r²SCAN gives trigonal Ti3NbSn2N2 [P3m1] a real part of the dielectric function at 633 nm of -2.7 and an ε_2 at 633 nm of 17.